Calculated properties

formula & space group & functional & remark & result \\
\hline
SnGeSi & No. 12 & SevenNet-l3i5 (machine-learned potential) & - & volume of the unit cell (Z = 4) 309.4 Å³ \\
TaNbTi & Imma & DFT (PBEsol) & - & unit-cell volume (Z = 4) 207.3 Å³; volume per atom 17.27 Å³ \\
Sn₂Cu₄Sr & No. 140 & HSE12s & - & volume of the conventional unit cell (Z = 4) 533.8 Å³; volume per atom 19.06 Å³ \\
Pu₂NiRbS₄ & No. 63 & r2SCAN meta-GGA & - & cell volume V (32 atoms) 771.5 Å³; volume per atom 24.11 Å³ \\
GaAlIn₂S₄ & No. 5 & DFT (PBEsol) & - & cell volume 412.8 Å³; number of formula units Z 2; volume per atom 25.80 Å³ \\
W₂K₄OCl₁₀ & No. 139 & r²SCAN+rVV10 & - & unit cell volume (34 atoms) 866.7 Å³ \\
Cu₃Bi₆S₁₀I & No. 62 & r2SCAN meta-GGA & - & volume of the unit cell (80 atoms) 1936 Å³ \\
Ag₅Sr & No. 216 & MACE-MPA-0 (machine-learned potential) & - & volume of the conventional unit cell 523.0 Å³; number of formula units Z 4 \\
MnMgLi₅N₄ & No. 59 & r²SCANh & - & volume of the unit cell 206.8 Å³; number of atoms in the cell 22 \\
CsCl-type RuSi & No. 221 & r2SCAN meta-GGA & - & volume of the unit cell 24.77 Å³; number of formula units Z 1; volume per atom 12.38 Å³ \\
WN₂ & No. 194 & DFT (PBEsol) & - & volume of the unit cell 57.03 Å³; number of atoms in the cell 6 \\
NiAs-type MgS & - & r2SCAN meta-GGA & - & unit cell volume (Z = 2) 70.92 Å³ \\
Hf₅Si₃ & No. 193 & DFT (PBE) & - & cell volume V (Z = 2) 297.1 Å³ \\
Hg₄S₂SeTe & No. 156 & PET-MAD-S 1.6 (machine-learned potential) & - & unit cell volume 468.5 Å³; number of formula units Z 2 \\
Ti₂GeN₄ & No. 227 & r2SCAN meta-GGA & - & unit cell volume (56 atoms) 586.9 Å³ \\
Pd₂Co & No. 139 & MACE-MPA-0 (machine-learned potential) & - & unit cell volume 84.48 Å³; number of formula units Z 2 \\
ZnMgBr₃Cl & No. 2 & PBE+D3(BJ) & - & volume of the unit cell 298.8 Å³; number of atoms in the cell 12; volume per atom 24.90 Å³ \\
SnLi₈O₆ & No. 185 & PET-OMat-S (machine-learned potential) & - & volume of the conventional unit cell 305.3 Å³; number of formula units Z 2 \\
NbZrSc₂Ge₂ & No. 115 & LAK & - & unit-cell volume (Z = 1) 124.1 Å³; volume per atom 20.68 Å³ \\
MgRbSb & No. 129 & DFT (PBE) & - & volume of the conventional unit cell (6 atoms) 209.0 Å³ \\
MgPtZn3 & P21/m & r2SCAN meta-GGA & - & cell volume V (10 atoms) 157.6 Å³; volume per atom 15.76 Å³ \\
BiIO₇S & No. 14 & r2SCAN meta-GGA & - & unit cell volume (40 atoms) 572.8 Å³ \\
Hf₂SSe₂Te & No. 156 & r²SCAN+rVV10 & - & unit cell volume 154.9 Å³; number of formula units Z 1 \\
URh2Sn2 & I4/mmm & HSE06 hybrid DFT & not the ground state & unit cell volume (Z = 2) 213.3 Å³; volume per atom 21.33 Å³ \\
TiTa2Nb3 & P4/mmm & HISS & - & volume of the conventional unit cell (6 atoms) 107.0 Å³; volume per atom 17.83 Å³ \\
Pt₂CoTi₃Si₃ & No. 156 & r2SCAN meta-GGA & - & volume of the conventional unit cell 146.6 Å³; number of formula units Z 1 \\
MnPdSeO6 & P-31c & r²SCAN+U & - & unit cell volume 195.8 Å³; number of atoms in the cell 18 \\
NbCaNO₂ & No. 108 & DFT (PBEsol) & - & volume of the conventional unit cell (Z = 4) 243.6 Å³; volume per atom 12.18 Å³ \\
NbWMo2Se8 & P3m1 & GFN1-xTB (tight binding) & - & volume of the conventional unit cell 228.2 Å³; number of formula units Z 1 \\
PbRb₂Ge₂Se₄ & No. 12 & r2SCAN meta-GGA & - & volume of the unit cell (18 atoms) 540.2 Å³; volume per atom 30.01 Å³ \\
Ni₃FeP₂ & No. 72 & r2SCAN meta-GGA & - & conventional cell volume 267.1 Å³; number of atoms in the cell 24 \\
Zn₃MgTe₄ & No. 160 & HSE06 hybrid DFT & - & volume of the unit cell (hexagonal axes) 723.7 Å³; number of formula units Z 3 \\